Calculated properties

Be2NiMnAl2O8 (P21/c); r²SCAN+U; shear modulus 138 GPa; Young modulus 344 GPa
FePtSb4 (P2/m); r²SCAN; elastic stiffness constant C44 48.9 GPa; elastic stiffness constant C55 90.9 GPa; elastic stiffness constant C66 77.9 GPa; elastic stiffness constant C15 -3.0 GPa; elastic stiffness constant C25 -10.1 GPa; elastic stiffness constant C35 4.2 GPa
MgSe2O5 (Pbcn), Al on Mg's site, in the growth that favours it most; r²SCAN with HSE06 band edges; energy of defect formation with the Fermi level at the gap centre 1.03 eV
ordered Cd0.5Zn0.5S (P-4m2), (1 1 2) face; r²SCAN; valence band maximum below the vacuum level 6.26 eV
ZnP2 (Pna21); r²SCAN (remark: signs depend on the cell's orientation); linear electro-optic coefficient r42 1.97 pm/V; linear electro-optic coefficient r23 1.52 pm/V; linear electro-optic coefficient r33 1.16 pm/V; linear electro-optic coefficient r13 -1.05 pm/V; linear electro-optic coefficient r51 -1.04 pm/V
BaTaSe3 (P63/mmc); r²SCAN+rVV10; energy width ΔE of the hyperbolic window 0.12 eV; mean interband ε″ (800–2500 nm) 5.5
Y2Rh12Ge7 (P-6); the RPA on formation and cohesion (on r²SCAN's orbitals); E_coh (RPA) 5.65 eV/atom; ACFDT-RPA formation energy -0.721 eV/atom
MgCdZn2Se4 (I-42m), at 300 K; r²SCAN+rVV10; a-axis lattice thermal conductivity of a single 100 nm grain 3.7 W m⁻¹ K⁻¹; b-axis κ_ph within one 100 nm crystallite 3.7 W m⁻¹ K⁻¹; lattice thermal conductivity along the c axis within a single 100 nm grain 3.0 W m⁻¹ K⁻¹